{"compound": "Ta6Ni7Ir2Pt5", "space_group": "No. 8", "method": "DFT-r2SCAN", "magnetic moment [μB/atom]": 0.00}
{"compound": "Y3ScO6", "space_group": "R3", "system": "Hf substituting for Y (site 3 of 3), 1 in 9", "method": "DFT-PBE", "highest spin magnetic moment among all atomic sites [Bohr magnetons]": 0.193}